Computed values

| Crystal | Functional | Interfacial energy [J/m^2] |
|---|---|---|
| ZrSi on Si(111), with segregated Pt | DFT (r2SCAN) | 0.45 |